| formula | space group | method | result |
|---|---|---|---|
| KNa2BO3 | Pmmn | r2SCAN | heat capacity at constant volume (50 K) 25.9 J/(mol K); heat capacity at constant volume (100 K) 68.6 J/(mol K); heat capacity at constant volume (200 K) 110.6 J/(mol K); heat capacity at constant volume (298 K) 130.2 J/(mol K); heat capacity at constant volume (600 K) 156.8 J/(mol K); heat capacity at constant volume (1000 K) 167.3 J/(mol K) |
| LaAu2In2 | P4/nmm, #129 | r2SCAN | convex hull distance ΔE_hull 20 meV atom⁻¹; E_coh 3.79 eV/atom; DOS at EF 0.55 per eV per atom; bare electronic specific heat coefficient γ 6.50 mJ/(mol K²); ρ 10.45 g/cm3; spin-orbit-corrected formation energy per atom -0.697 eV/atom |
| delafossite AgInO2 | R-3m | r2SCAN | phonon entropy at 50 K 14.4 J/(mol K); phonon entropy at 100 K 36.8 J/(mol K); phonon entropy at 200 K 74.8 J/(mol K); phonon entropy at 298 K 105.2 J/(mol K); phonon entropy at 600 K 167.6 J/(mol K); phonon entropy at 1000 K 216.8 J/(mol K) |
| Ti4Ag9C3 | R-3m | a learned potential, quasi-harmonic to first order, at constant pressure, without any electrons' part, on a structure that the potential relaxed and DFT didn't | heat capacity at constant pressure at 300 K by a learned potential 349 J/(mol K) |